Calculated properties

barium tellurate [C2/c, #15] by DFT (r2SCAN) → cell volume V (Z = 4) 407.8 Å³